GGA-PBEsol gives MnNb$_3$S$_6$ [P6$_3$22, #182] a minority-spin electron-phonon coupling constant λ of 0.049 and a minority-spin transport electron-phonon coupling constant of 0.056.
r²SCAN predicts that Sr$_3$Ta$_4$O$_{12}$ [Im-3, #204] has an electron–phonon coupling constant λ of 0.20, a relative contribution of the three lowest phonon branches to λ of 6 %, a superconducting transition temperature of 0.00 K, a superconducting critical temperature T$_c$ (anisotropic calculation) of 0.00 K, a Sommerfeld constant γ including the electron-phonon factor (1 + λ) of 9.9 mJ/(K² mol of formula units) and a N(E$_F$) for both spins of 0.18 per eV per atom.
r²SCAN gives SrAu$_2$Al$_2$ [P4/nmm, #129] an electron–phonon coupling constant λ of 0.51, a relative contribution of the three lowest phonon branches to λ of 34 %, a superconducting transition temperature of 0.69 K, a superconducting critical temperature T$_c$ (anisotropic calculation) of 0.72 K, a McMillan T$_c$ of 0.87 K and an Allen-Dynes superconducting critical temperature of 0.89 K.
PBEsol with spin–orbit coupling predicts that C15 CaPt$_2$ has an electron–phonon coupling constant λ of 0.47, a relative contribution of the three lowest phonon branches to λ of 19 %, a superconducting transition temperature of 0.68 K, a superconducting critical temperature T$_c$ (anisotropic calculation) of 0.78 K, a McMillan T$_c$ of 0.76 K and an Allen-Dynes superconducting critical temperature of 0.77 K.
r²SCAN predicts that Er$_3$Ir$_3$Ga$_8$ [Immm, #71] has an electron–phonon coupling constant λ of 0.49, a relative contribution of the three lowest phonon branches to λ of 15 %, a superconducting T$_c$ without 4f moments of 0.90 K, a superconducting transition temperature from an anisotropic calculation without 4f moments of 1.0 K, a McMillan T$_c$ neglecting 4f magnetic moments of 1.0 K and a superconducting T$_c$^AD with 4f magnetism ignored of 1.0 K.
r²SCAN predicts that Sc$_2$InS [R3m, #160] has an electron–phonon coupling constant λ of 0.31, a relative contribution of the three lowest phonon branches to λ of 50 %, a superconducting transition temperature of 0.00 K, a superconducting critical temperature T$_c$ (anisotropic calculation) of 0.16 K, a Sommerfeld constant γ including the electron-phonon factor (1 + λ) of 5.6 mJ/(K² mol of formula units) and a N(E$_F$) for both spins of 0.46 per eV per atom.
PBEsol with spin–orbit coupling gives Zr3RhIrIn3 [P-6] an electron–phonon coupling constant λ of 0.30, a relative contribution of the three lowest phonon branches to λ of 22 %, a superconducting transition temperature of 0.00 K, a superconducting critical temperature T$_c$ (anisotropic calculation) of 0.00 K, a Sommerfeld constant γ including the electron-phonon factor (1 + λ) of 9.7 mJ/(K² mol of formula units) and a N(E$_F$) for both spins of 0.40 per eV per atom.
PBEsol with spin–orbit coupling gives Y$_3$NiPt$_2$Zn$_3$ [P-62m, #189] an electron–phonon coupling constant λ of 0.55, a relative contribution of the three lowest phonon branches to λ of 21 %, a superconducting transition temperature of 1.5 K, a superconducting critical temperature T$_c$ (anisotropic calculation) of 1.6 K, a McMillan T$_c$ of 1.7 K and an Allen-Dynes superconducting critical temperature of 1.7 K.